compound & symmetry & theory & result & measured \\
\hline
WZ aluminum arsenide (AlAs) & - & r2SCAN meta-GGA & isochoric heat capacity (50 K) 9.8 J/(mol K); isochoric heat capacity (100 K) 22.8 J/(mol K); isochoric heat capacity (200 K) 38.2 J/(mol K); isochoric heat capacity (298 K) 43.8 J/(mol K); isochoric heat capacity (600 K) 48.2 J/(mol K); isochoric heat capacity (1000 K) 49.2 J/(mol K) & AlAs (zincblende, F-43m): heat capacity 45.8 J/(mol K) (single crystal) \\
Ni6SnSb & P-6m2 & PBEsol+DMFT & electronic heat capacity coefficient γ 16.808 mJ/(mol K²) & - \\
BaPd2Sb2 & I4/mmm & r2SCAN+rVV10 & energy above hull 12 meV/atom; cohesive energy 4.20 eV/atom; states at Fermi level 0.39 per eV per atom; unenhanced Sommerfeld coefficient 4.55 mJ/(mol K²); density 8.02 g/cm³; formation energy with spin-orbit coupling -0.856 eV/atom & - \\
CaNiGa5 & P4/mmm & r2SCAN meta-GGA & energy above hull 92 meV/atom; cohesive energy 3.34 eV/atom; states at Fermi level 0.29 per eV per atom; unenhanced Sommerfeld coefficient 4.76 mJ/(mol K²); density 6.15 g/cm³ & - \\